DFT results

Formula & Symmetry & Method & Result \\
\hline
NiSn$_{2}$ & Fm$\bar{3}$m & LDA & cell volume 233.4 Å³; number of formula units Z 4; volume per atom 19.45 Å³ \\
Pb3S2Se & P-3m1 & PET-MAD-S 1.6 (machine-learned potential) & cell volume V (6 atoms) 166.0 Å³ \\
β-strontium carbodiimide & R$\bar{3}$m & PBEsol & conventional cell volume (hexagonal axes) 202.3 Å³; number of atoms in the cell 12 \\
ZrPt$_{2}$Cu & Pmmn & r2SCAN & unit-cell volume (Z = 2) 125.7 Å³; volume per atom 15.71 Å³ \\
Cr$_{5}$B$_{3}$ & I4/mcm & vdW-DF2 & unit cell volume (32 atoms) 306.6 Å³ \\
Ge7Si2C3 & P3m1 & r2SCAN & unit cell volume (12 atoms) 197.2 Å³ \\
HPTe$_{3}$ & R$\bar{3}$ & PBEsol & volume of the conventional unit cell (hexagonal axes) 645.4 Å³; number of formula units Z 6 \\
TiSnTe & P4/nmm & r2SCAN & conventional cell volume (6 atoms) 134.9 Å³ \\
CuPt-ordered GaAlAs$_{2}$ & - & SCAN & unit-cell volume (hexagonal axes) 272.9 Å³; number of formula units Z 3; volume per atom 22.74 Å³ \\
NbRh2 & P63/mmc & r2SCAN & unit-cell volume 185.5 Å³; number of atoms in the cell 12; volume per atom 15.46 Å³ \\
FeRh$_{3}$Al$_{4}$ & P4/mmm & r2SCAN & unit cell volume (8 atoms) 103.5 Å³; volume per atom 12.94 Å³ \\
Pb$_{2}$CaB$_{2}$Se$_{6}$ & C2/m & HSE06 & volume of the conventional unit cell (Z = 2) 611.6 Å³ \\
Sb$_{3}$GaN$_{4}$ & P3m1 & PBEsol & unit cell volume 122.0 Å³; number of formula units Z 1 \\
NaRuF6 & P312, trigonal & LDA & volume of the unit cell 104.0 Å³; number of formula units Z 1 \\
MoNiCu & I4mm & r2SCAN & unit cell volume 74.73 Å³; number of atoms in the cell 6; volume per atom 12.46 Å³ \\
Cu$_{2}$Cr$_{3}$NbS$_{8}$ & R$\bar{3}$m & r2SCAN & unit cell volume (hexagonal axes) 737.8 Å³; number of formula units Z 3; volume per atom 17.57 Å³ \\
PtAu & Pm$\bar{3}$m & PBE & unit cell volume 33.69 Å³; number of formula units Z 1 \\
Er3Cu4Sn4 & Immm & PBE & volume of the unit cell (Z = 2) 452.5 Å³ \\
C14 CaMg$_{2}$ & - & vdW-DF-cx & cell volume 335.8 Å³; number of atoms in the cell 12; volume per atom 27.98 Å³ \\
V$_{5}$Ru & P4/mmm & PBEsol & unit cell volume (Z = 1) 77.98 Å³ \\
MgLaAu2Zn2 & C2/m & HSE06 & unit-cell volume 249.3 Å³; number of formula units Z 2; volume per atom 20.78 Å³ \\
VMo$_{2}$CrN$_{4}$ & P3m1 & r2SCAN & conventional cell volume 73.22 Å³; number of atoms in the cell 8 \\
Sc2MnAlC & P4/mmm & r2SCAN & unit cell volume (Z = 1) 76.46 Å³ \\
Pm15AsSe8O48 & P1 & r2SCAN & volume of the conventional unit cell (Z = 1) 936.0 Å³ \\
CoTiTe$_{2}$ & Cmce & r²SCAN+rVV10 & volume of the unit cell (32 atoms) 725.1 Å³ \\
Al$_{7}$N$_{3}$Sb$_{2}$As$_{2}$ & P1 & SevenNet-l3i5 (machine-learned potential) & conventional cell volume (Z = 1) 247.6 Å³ \\
LaBi$_{8}$Fe$_{7}$(BO$_{3}$)$_{16}$ & P$\bar{1}$ & r²SCAN+U & unit cell volume 889.6 Å³; number of formula units Z 1 \\
In$_{6}$P$_{4}$SbAs & Cm & GFN1-xTB (tight binding) & volume of the unit cell 667.7 Å³; number of formula units Z 2 \\
LiCdTeI & R3m & LDA & unit cell volume (hexagonal axes, 12 atoms) 380.1 Å³ \\
YAu2 & I4/mmm & r²SCAN+rVV10 & unit cell volume (6 atoms) 123.1 Å³; volume per atom 20.52 Å³ \\
Hf3CN2 & I4/mmm & SevenNet-l3i5 (machine-learned potential) & unit cell volume (Z = 2) 144.0 Å³ \\
NaLiBi2Se4 & P2/m & r²SCAN+rVV10 & conventional cell volume 201.6 Å³; number of formula units Z 1 \\